According to r2SCAN, Zr<sub>3</sub>Ge<sub>2</sub> (P4/mbm, no. 127) has a conventional cell volume of 194.9 Å³ and a number of formula units Z of 2.

At the optB88-vdW level, TaW<sub>2</sub>N<sub>3</sub> (R32, no. 155) shows a conventional cell volume (hexagonal axes) of 190.5 Å³ and a number of atoms in the cell of 18.